Calculated properties

DFT (r2SCAN) run on trigonal Ca2HgMgS4 (P-3m1, No. 164) finished: density = 3.76 g/cm^3, energy above the convex hull of competing phases = 90 meV per atom, cohesive energy = 3.88 eV atom⁻¹
r²SCAN+rVV10 run on arsenopyrite-type RuSbTe (P2_1/c, No. 14) finished: density = 8.75 g/cm^3, energy above the convex hull of competing phases = -36 meV per atom, cohesive energy = 4.39 eV atom⁻¹ [lab value: density 8.87 g/cm³ (arsenopyrite type, 298 K, X-ray density)]
DFT (r2SCAN) run on Ti2SeS3 (P-3m1) finished: density = 3.57 g/cm^3, energy above the convex hull of competing phases = 4 meV per atom, cohesive energy = 4.91 eV atom⁻¹, DOS(EF) = 0.04 per eV per atom
DFT-PBEsol run on Ti2VFe3 (P63/mmc) finished: density = 6.97 g/cm^3, energy above the convex hull of competing phases = 46 meV per atom, DOS(EF) = 1.08 per eV per atom
DFT (r2SCAN) run on tetragonal BiCuIn2Se2 (I-4m2, No. 119) finished: density = 6.332 g/cm^3, average nearest-neighbor distance = 2.605 Å, a = 4.401 Å, unit-cell parameter c = 17.88 Å, average of the 4 shortest interatomic distances from the Bi site = 2.849 Å
DFT (r2SCAN) run on orthorhombic N4Nb2TiZr (Pmm2, No. 25) finished: density = 7.372 g/cm^3, average nearest-neighbor distance = 2.189 Å, a = 3.011 Å, b-axis lattice constant = 5.440 Å, unit-cell parameter c = 5.239 Å, average of the 6 shortest interatomic distances from the Ti site = 2.194 Å
DFT (r2SCAN) run on monoclinic Ge5Ti (C2/m, No. 12) finished: density = 5.54 g/cm^3, energy above the convex hull of competing phases = 78 meV per atom, cohesive energy = 4.16 eV atom⁻¹, DOS(EF) = 0.20 per eV per atom
r²SCAN+rVV10 run on glassy Ta20.9Y5.2Hf4.6O69.3 (remark: a learned potential made the glass) finished: density = 7.607 g/cm^3, Young's modulus = 104.519 GPa, average cation CN = 5.978, mean bond distance = 2.054 Å, ΔEf = -3.264 eV atom⁻¹
DFT (r2SCAN) run on alpha-alumina (R-3c, No. 167), non-spin-polarized finished: density = 3.99 g/cm^3, cohesive energy = 6.45 eV atom⁻¹ [lab value: Al2O3 (hexagonal, R-3c): density 4 g/cm³; Al2O3 (α, R-3c): cohesive energy 3052 kJ/mol (0 K, from formation enthalpies)]
DFT-PBEsol run on PbVF6 (R-3) finished: density = 4.709 g/cm^3, average nearest-neighbor distance = 1.920 Å, a = 5.525 Å, unit-cell parameter c = 14.89 Å, average of the 6 shortest interatomic distances from the V site = 1.844 Å
rev-vdW-DF2 run on triclinic AuPSe4 (P-1, No. 2) finished: density = 5.32 g/cm^3, energy above the convex hull of competing phases = 36 meV per atom
DFT (r2SCAN) run on W5NiIr4 (P21/m) finished: density = 19.96 g/cm^3, energy above the convex hull of competing phases = 24 meV per atom, cohesive energy = 7.52 eV atom⁻¹, DOS(EF) = 0.55 per eV per atom
r²SCAN+rVV10 run on Pb4Se3S (P4/mmm) finished: density = 8.06 g/cm^3, energy above the convex hull of competing phases = 7 meV per atom, cohesive energy = 3.61 eV atom⁻¹
DFT (r2SCAN) run on monoclinic O11Pb2U3 (Cm, No. 8) finished: density = 8.36 g/cm^3, energy above the convex hull of competing phases = -5 meV per atom, cohesive energy = 6.15 eV atom⁻¹
r²SCAN+rVV10 run on MgNiIn4Al4F30 (P-1) finished: density = 4.32 g/cm^3, energy above the convex hull of competing phases = 19 meV per atom, cohesive energy = 4.66 eV atom⁻¹
DFT-PBEsol run on Li3NiIr5Zn (Cm) finished: density = 13.91 g/cm^3, energy above the convex hull of competing phases = 77 meV per atom, DOS(EF) = 0.65 per eV per atom
DFT (r2SCAN) run on tetragonal Ge4Ru5Zn (P4/mmm, No. 123) finished: density = 10.55 g/cm^3, energy above the convex hull of competing phases = 42 meV per atom, cohesive energy = 5.05 eV atom⁻¹, DOS(EF) = 0.33 per eV per atom
DFT (r2SCAN) run on rhombohedral CeLuSb2 (R-3m, No. 166) finished: density = 7.48 g/cm^3, energy above the convex hull of competing phases = 6 meV per atom, cohesive energy = 4.65 eV atom⁻¹, DOS(EF) = 0.29 per eV per atom
r²SCAN+U run on Mn3NbO8 (Cc) finished: density = 4.76 g/cm^3
DFT (r2SCAN) run on rhombohedral CaYZn17 (R3m, No. 160) finished: density = 6.94 g/cm^3, energy above the convex hull of competing phases = 8 meV per atom, cohesive energy = 1.89 eV atom⁻¹, DOS(EF) = 0.23 per eV per atom
r²SCAN+U run on orthorhombic O6RuV2 (Pbcn, No. 60) finished: density = 5.52 g/cm^3, energy above the convex hull of competing phases = 40 meV per atom, DOS(EF) = 0.17 per eV per atom
DFT (r2SCAN) run on hexagonal AlFeMn (P6_3/mmc, No. 194) finished: density = 5.71 g/cm^3, energy above the convex hull of competing phases = 68 meV per atom, cohesive energy = 3.99 eV atom⁻¹, DOS(EF) = 0.28 per eV per atom
a learned potential run on glassy Al16.6Si16.2Ti3.2O63.9 finished: density = 2.552 g/cm^3, atomic number density ρ0 = 73.802 atoms/nm³, average cation coordination = 4.223
r²SCAN+rVV10 run on orthorhombic AgAsSe3 (P2_12_12_1, No. 19) finished: density = 5.32 g/cm^3, energy above the convex hull of competing phases = 30 meV per atom, cohesive energy = 2.96 eV atom⁻¹
r²SCAN+rVV10 run on amorphous Ge35As17Te48 (remark: a learned potential made the glass) finished: density = 5.35 g/cm^3
DFT (r2SCAN) run on Hg3CdS4 (P-43m) finished: density = 6.730 g/cm^3, average nearest-neighbor distance = 2.557 Å, a = 5.924 Å, average of the 4 shortest interatomic distances from the Hg site = 2.570 Å
r²SCAN+rVV10 run on glassy Ta18La9.9Pb6.1O66 (remark: a learned potential made the glass) finished: density = 7.556 g/cm^3, Young's modulus = 72.411 GPa, average cation CN = 6.137, mean bond distance = 2.238 Å, ΔEf = -3.093 eV atom⁻¹
DFT (r2SCAN) run on rhombohedral B6Ba7HfO18 (R-3, No. 148) finished: density = 5.14 g/cm^3, energy above the convex hull of competing phases = -16 meV per atom, cohesive energy = 6.50 eV atom⁻¹
r²SCAN+rVV10 run on glassy gallium-germanium-selenium (26 at.% Ga, 12 at.% Ge and 62 at.% Se) (remark: a learned potential made the glass) finished: density = 4.55 g/cm^3
r²SCAN+U run on orthorhombic O6TiVZr (Pca2_1, No. 29) finished: density = 5.01 g/cm^3, energy above the convex hull of competing phases = 23 meV per atom
r²SCAN+rVV10 run on amorphous Si92P8 oxide (remark: a learned potential made the glass) finished: density = 2.21 g/cm^3
DFT (r2SCAN) run on tetragonal CuMnPo2 (P4/nmm, No. 129) finished: density = 7.77 g/cm^3, cohesive energy = 2.98 eV atom⁻¹, DOS(EF) = 0.49 per eV per atom